DFT results

## Sn8AgAu (space group No. 21)
SevenNet-l3i5 (machine-learned potential) results
conventional cell volume (Z = 2): 529.8 Å³

## KRb3H4 (space group No. 65)
hybrid DFT (HSE06) results
conventional cell volume: 418.8 Å³
number of formula units Z: 2

## GaAlIn2N3As (space group No. 38)
DFT-LDA results
conventional cell volume (16 atoms): 248.3 Å³

## Re2Nb2S5Te3 (space group No. 156)
rev-vdW-DF2 results
conventional cell volume: 244.9 Å³
number of atoms in the cell: 12

## BeB4O8H2 (space group No. 4)
DFT (r2SCAN) results
conventional cell volume (30 atoms): 207.0 Å³

## VSc2PO8 (space group No. 119)
PET-MAD-S 1.6 (machine-learned potential) results
conventional cell volume: 267.6 Å³
number of formula units Z: 2
volume per atom: 11.15 Å³

## Ta2C (space group No. 62)
vdW-DF3-opt1 results
conventional cell volume: 164.3 Å³
number of formula units Z: 4

## MnScO2F (space group Cc)
BEEF-vdW results
conventional cell volume: 251.4 Å³
number of atoms in the cell: 20

## MoCrCaO4 (space group No. 74)
r²SCAN+U results
conventional cell volume: 353.1 Å³
number of atoms in the cell: 28

## Y2Ir4Ga3Sn (space group P-4m2)
DFT (r2SCAN) results
conventional cell volume (Z = 1): 187.2 Å³
volume per atom: 18.72 Å³

## ZrTiS4 (space group P2/m)
rev-vdW-DF2 results
conventional cell volume: 123.4 Å³
number of formula units Z: 1

## As (space group No. 12)
HSE06+D3(BJ) results
conventional cell volume: 80.49 Å³
number of atoms in the cell: 4

## BaGa3Cd (space group I4mm)
DFT (PBEsol) results
conventional cell volume (Z = 2): 232.7 Å³

## SiO2 (space group No. 82)
DFT (r2SCAN) results
conventional cell volume (24 atoms): 382.1 Å³

## SnBaO3 (space group No. 166)
DFT (r2SCAN) results
conventional cell volume (hexagonal axes): 694.2 Å³
number of formula units Z: 9

## TaMo3 (space group P4/nmm)
DFT (r2SCAN) results
conventional cell volume (8 atoms): 129.3 Å³
volume per atom: 16.16 Å³

## AlGa3P2Sb2 (space group No. 24)
DFT (PBE) results
conventional cell volume: 805.2 Å³
number of formula units Z: 4

## SiGeO4 (space group Cmmm)
DFT-LDA results
conventional cell volume: 101.8 Å³
number of formula units Z: 2
volume per atom: 8.482 Å³

## TlFeCl6 (space group R-3)
r²SCAN+U+rVV10 results
conventional cell volume (hexagonal axes, 24 atoms): 558.7 Å³
volume per atom: 23.28 Å³

## cubic spinel In5CuS8
r²SCAN+rVV10 results
conventional cell volume: 1220 Å³
number of atoms in the cell: 56

## Ti2CSb (space group No. 194)
DFT-LDA results
conventional cell volume (8 atoms): 113.8 Å³

## CaSr3K2Rb2Sb4 (space group No. 42)
MACE-MPA-0+D3(BJ) (machine-learned potential) results
conventional cell volume: 1927 Å³
number of atoms in the cell: 48
volume per atom: 40.14 Å³

## ZnHgSe2 (space group No. 115)
r²SCAN+rVV10 results
conventional cell volume: 102.0 Å³
number of atoms in the cell: 4

## LiRuO3 (space group R-3)
SevenNet-l3i5 (machine-learned potential) results
conventional cell volume (hexagonal axes, Z = 6): 328.5 Å³

## Ge2SiO6 (space group C2/c)
DFT (r2SCAN) results
conventional cell volume: 530.6 Å³
number of formula units Z: 4

## AgCa2As (space group No. 225)
DFT (r2SCAN) results
conventional cell volume: 384.0 Å³
number of atoms in the cell: 16

## Al2NiW (space group No. 225)
DFT (r2SCAN) results
conventional cell volume (16 atoms): 217.5 Å³
volume per atom: 13.59 Å³

## Na3Mn2O5 (space group P1)
r²SCAN+U results
conventional cell volume (20 atoms): 209.0 Å³

## beta-FeNaO2
BEEF-vdW results
conventional cell volume (16 atoms): 224.3 Å³
volume per atom: 14.02 Å³

## InPd6 (space group No. 148)
DFT (PBEsol) results
conventional cell volume (hexagonal axes, 21 atoms): 321.7 Å³
volume per atom: 15.32 Å³

## Zr3PtNiAgAl3 (space group P-6)
mBEEF results
conventional cell volume: 154.7 Å³
number of formula units Z: 1
volume per atom: 17.19 Å³

## YNdBr5 (space group No. 11)
r²SCAN+rVV10 results
conventional cell volume (Z = 2): 414.8 Å³